nickel bismuth sulfide Ni₃Bi₂S₂ (space group P1) by r²SCAN+rVV10 -> net magnetization 0.00 μB/atom
sodium copper neptunium telluride NaCuNpTe₃ (space group Cmcm) by r²SCAN+rVV10 -> net magnetization 0.00 μB/atom
U2C2S (space group C2/c) by r2SCAN -> net magnetization 0.00 μB/atom
cubic CoSe2 (space group Pa-3) by PBE+D3 -> net magnetization 0.25 μB/atom